Computed values

r2SCAN+rVV10 predicts that Cs3La2US6 (space group C2/m) has a density of states effective mass for electrons of 1.2 m_0, an effective density of states in the conduction band at 300 K of 3.1e+19 cm^-3, a separation between the lowest conduction band and the next one of the same spin of 0.00 eV, a hole effective mass m_h* of 34 m_0, an effective hole mass for density of states calculations of 14 m_0 and a valence band effective density of states N_v at 300 K of 1.4e+21 cm^-3.
r2SCAN+rVV10 predicts that CsRb3Ag2As2 (space group Pm) has a density of states effective mass for electrons of 0.41 m_0, an effective density of states in the conduction band at 300 K of 6.6e+18 cm^-3, a CB1–CB2 separation of 0.25 eV, a hole effective mass m_h* of 3.3 m_0, an effective hole mass for density of states calculations of 3.4 m_0 and a valence band effective density of states N_v at 300 K of 1.6e+20 cm^-3.
r2SCAN+rVV10 gives Tl2PtI4 (space group P4/mmm) a density of states effective mass for electrons of 0.66 m_0, an effective density of states in the conduction band at 300 K of 1.4e+19 cm^-3, a CB1–CB2 separation of 2.19 eV, a hole effective mass m_h* of 0.53 m_0, an effective hole mass for density of states calculations of 0.50 m_0 and a valence band effective density of states N_v at 300 K of 8.8e+18 cm^-3.
r2SCAN predicts that Gd5O4(TeO3)2I3 (space group C2/m) has a density of states effective mass for electrons of 3.0 m_0, an effective density of states in the conduction band at 300 K of 1.3e+20 cm^-3, a separation between the lowest conduction band and the next one of the same spin of 0.01 eV, a hole effective mass m_h* of 2.7 m_0, an effective hole mass for density of states calculations of 3.8 m_0 and a valence band effective density of states N_v at 300 K of 1.9e+20 cm^-3.
r2SCAN+rVV10 gives C4H12N10O8 (space group P-1) a density of states effective mass for electrons of 10 m_0, an effective density of states in the conduction band at 300 K of 8e+20 cm^-3, a CB1–CB2 separation of 0.09 eV, a hole effective mass m_h* of 4.4 m_0, an effective hole mass for density of states calculations of 4.7 m_0 and a valence band effective density of states N_v at 300 K of 2.6e+20 cm^-3.
r2SCAN+rVV10 predicts that C10H14N4S2 (space group P21/c) has a density of states effective mass for electrons of 2.8 m_0, an effective density of states in the conduction band at 300 K of 1.1e+20 cm^-3, a CB1–CB2 separation of 0.00 eV, a hole effective mass m_h* of 2.7 m_0, an effective hole mass for density of states calculations of 3.9 m_0 and a valence band effective density of states N_v at 300 K of 2e+20 cm^-3.
r2SCAN predicts that wurtzite aluminum phosphide has a density of states effective mass for electrons of 1.1 m_0, an effective density of states in the conduction band at 300 K of 2.9e+19 cm^-3, a CB1–CB2 separation of 0.72 eV, a hole effective mass m_h* of 0.96 m_0, an effective hole mass for density of states calculations of 1.5 m_0 and a valence band effective density of states N_v at 300 K of 4.8e+19 cm^-3.
r2SCAN+rVV10 predicts that Rb3La2PuS6 (space group C2/m) has a density of states effective mass for electrons of 11 m_0, an effective density of states in the conduction band at 300 K of 9.1e+20 cm^-3, a separation between the lowest conduction band and the next one of the same spin of 0.07 eV, an exchange splitting between the conduction band minima of the two spin channels of 0.52 eV, an effective hole mass for density of states calculations of 15 m_0 and a valence band effective density of states N_v at 300 K of 1.5e+21 cm^-3.
r2SCAN+rVV10 predicts that C4N2S2BrCl (space group Pnma) has a density of states effective mass for electrons of 8.5 m_0, an effective density of states in the conduction band at 300 K of 6.2e+20 cm^-3, a CB1–CB2 separation of 0.00 eV, a hole effective mass m_h* of 2.6 m_0, an effective hole mass for density of states calculations of 2.5 m_0 and a valence band effective density of states N_v at 300 K of 1e+20 cm^-3.
r2SCAN+U gives NiSbO4 (space group Imma) a density of states effective mass for electrons of 5.4 m_0, an effective density of states in the conduction band at 300 K of 3.2e+20 cm^-3, a separation between the lowest conduction band and the next one of the same spin of 0.00 eV, an exchange splitting between the conduction band minima of the two spin channels of 1.52 eV, a hole effective mass m_h* of 1.9 m_0 and an effective hole mass for density of states calculations of 1.3 m_0.
r2SCAN predicts that YAcGeO5 (space group C2/c) has a density of states effective mass for electrons of 0.39 m_0, an effective density of states in the conduction band at 300 K of 6.2e+18 cm^-3, a CB1–CB2 separation of 1.38 eV, a hole effective mass m_h* of 2.0 m_0, an effective hole mass for density of states calculations of 6.9 m_0 and a valence band effective density of states N_v at 300 K of 4.6e+20 cm^-3.
r2SCAN+rVV10 predicts that Tl2ZnGeCl6 (space group R-3) has a density of states effective mass for electrons of 0.76 m_0, an effective density of states in the conduction band at 300 K of 1.7e+19 cm^-3, a CB1–CB2 separation of 1.64 eV, a hole effective mass m_h* of 0.87 m_0, an effective hole mass for density of states calculations of 2.3 m_0 and a valence band effective density of states N_v at 300 K of 8.7e+19 cm^-3.
r2SCAN gives ScSe2 (space group C2/m) a density of states effective mass for electrons of 1.6 m_0, an effective density of states in the conduction band at 300 K of 5.1e+19 cm^-3, a CB1–CB2 separation of 0.28 eV, a hole effective mass m_h* of 0.92 m_0, an effective hole mass for density of states calculations of 3.0 m_0 and a valence band effective density of states N_v at 300 K of 1.3e+20 cm^-3.
r2SCAN+rVV10 predicts that Rb5GeP3 (space group Pnma) has a density of states effective mass for electrons of 1.7 m_0, an effective density of states in the conduction band at 300 K of 5.3e+19 cm^-3, a CB1–CB2 separation of 0.00 eV, a hole effective mass m_h* of 3.2 m_0, an effective hole mass for density of states calculations of 4.2 m_0 and a valence band effective density of states N_v at 300 K of 2.2e+20 cm^-3.
r2SCAN gives K2Na3AuO4 (space group C2/m) a density of states effective mass for electrons of 0.57 m_0, an effective density of states in the conduction band at 300 K of 1.1e+19 cm^-3, a CB1–CB2 separation of 0.62 eV, a hole effective mass m_h* of 3.0 m_0, an effective hole mass for density of states calculations of 4.0 m_0 and a valence band effective density of states N_v at 300 K of 2e+20 cm^-3.
r2SCAN gives Na3LaP2 (space group P-3m1) a density of states effective mass for electrons of 3.0 m_0, an effective density of states in the conduction band at 300 K of 1.3e+20 cm^-3, a CB1–CB2 separation of 0.87 eV, a hole effective mass m_h* of 0.85 m_0, an effective hole mass for density of states calculations of 3.0 m_0 and a valence band effective density of states N_v at 300 K of 1.3e+20 cm^-3.